Calculated properties

- C5MoTa4 (P6_3/mmc): r²SCAN magnetic moment per formula unit 0.00 μB